Simulation summary

We ran PBEsol on FeRhNi₂ (P4/mmm, #123) and found that its compression modulus is 228 GPa. When Y₂MgRhO₆ (P2₁/c, #14) is calculated with r2SCAN shifted to the HSE06 gap, the computed energy difference ΔE (absorption onset minus band gap) is 0.00 eV, the photon energy at which the direct absorption coefficient reaches 10 μm⁻¹ is 1.69 eV and the limiting efficiency of a 0.5-micrometre-thick solar cell based on the direct absorption spectrum is 27.1 %.